When Al1 Ru2 Zr1 [#123] is calculated with DFT-r2SCAN, the real permittivity ε′ at 633 nm is 12 and the imaginary part of the dielectric constant at a wavelength of 633 nm is 17.

We ran DFT-r2SCAN on Ga2 Hf1 Ir1 [#63] and found that its real permittivity ε′ at 633 nm is -1.1 and its imaginary part of the dielectric constant at a wavelength of 633 nm is 21.

When La6 Pt1 Se5 [#12] is calculated with r²SCAN+rVV10, the real permittivity ε′ at 633 nm is -1.0 and the imaginary part of the dielectric constant at a wavelength of 633 nm is 3.2.

We ran DFT-r2SCAN on Al3 Ir1 Sc2 [#194] and found that its real permittivity ε′ at 633 nm is 0.93 and its imaginary part of the dielectric constant at a wavelength of 633 nm is 24.

When Rh3 Si2 Zn2 [#166] is calculated with DFT-r2SCAN, the real permittivity ε′ at 633 nm is 1.5 and the imaginary part of the dielectric constant at a wavelength of 633 nm is 17.

We ran DFT-r2SCAN on As1 Ge1 La2 Pd2 [#187] and found that its real permittivity ε′ at 633 nm is 0.86 and its imaginary part of the dielectric constant at a wavelength of 633 nm is 12.

We ran DFT-r2SCAN on Ca1 Ga2 Ru1 [#62] and found that its real permittivity ε′ at 633 nm is 4.9 and its imaginary part of the dielectric constant at a wavelength of 633 nm is 15.

We ran DFT-r2SCAN on Hf2 P1 Sn1 [#194] and found that its real permittivity ε′ at 633 nm is 3.3 and its imaginary part of the dielectric constant at a wavelength of 633 nm is 20.